With r2SCAN, we obtain for Sc5Pd4Au (space group P4/mmm, no. 123) an imaginary part of the interband dielectric function at 3 eV of 4.8 and an imaginary part of the interband dielectric function at 5 eV of 13.